| crystal | space group | theory | result |
|---|---|---|---|
| AlGaCa2O5 | Ima2 | DFT-r2SCAN | m*_DOS (electrons) 0.46 m0; Nc at 300 K 7.9e+18 cm^-3; gap to the next-higher conduction band 2.30 eV; hole effective mass mh* 1.4 m0; m*_DOS,h 3.0 m0; Nv at 300 K 1.3e+20 cm^-3 |
| CrKP2SeS6 | C2 | r2SCAN+rVV10 | m*_DOS (electrons) 7.4 m0; Nc at 300 K 5e+20 cm^-3; CB1–CB2 separation within the CBM spin channel 0.05 eV; hole effective mass mh* 4.0 m0; m*_DOS,h 7.5 m0; Nv at 300 K 5.1e+20 cm^-3 |
| Na2SO4·8H2O | P-1 | r2SCAN+rVV10 | m*_DOS (electrons) 0.52 m0; Nc at 300 K 9.4e+18 cm^-3; gap to the next-higher conduction band 2.16 eV; m*_DOS,h 29 m0; Nv at 300 K 3.9e+21 cm^-3; E(VB) − E(VB−1) 0.00 eV |
| C8H8O5 | P-1 | r2SCAN+rVV10 | m*_DOS (electrons) 5.3 m0; Nc at 300 K 3e+20 cm^-3; gap to the next-higher conduction band 0.20 eV; hole effective mass mh* 22 m0; m*_DOS,h 14 m0; Nv at 300 K 1.3e+21 cm^-3 |
| RhLi2NaH6 | P-3m1 | DFT-r2SCAN | m*_DOS (electrons) 1.2 m0; Nc at 300 K 3.5e+19 cm^-3; gap to the next-higher conduction band 1.83 eV; hole effective mass mh* 3.6 m0; m*_DOS,h 6.8 m0; Nv at 300 K 4.4e+20 cm^-3 |
| ZnHoCsTe3 | Cmcm | r2SCAN+rVV10 | m*_DOS (electrons) 1.2 m0; Nc at 300 K 3.4e+19 cm^-3; gap to the next-higher conduction band 0.24 eV; hole effective mass mh* 0.44 m0; m*_DOS,h 0.74 m0; Nv at 300 K 1.6e+19 cm^-3 |
| LaSbF8 | P21/m | DFT-r2SCAN | m*_DOS (electrons) 1.0 m0; Nc at 300 K 2.6e+19 cm^-3; gap to the next-higher conduction band 0.58 eV; hole effective mass mh* 23 m0; m*_DOS,h 21 m0; Nv at 300 K 2.5e+21 cm^-3 |
| C4H5N5O2 | P21/c | r2SCAN+rVV10 | m*_DOS (electrons) 6.9 m0; Nc at 300 K 4.5e+20 cm^-3; gap to the next-higher conduction band 0.00 eV; hole effective mass mh* 23 m0; m*_DOS,h 11 m0; Nv at 300 K 9.3e+20 cm^-3 |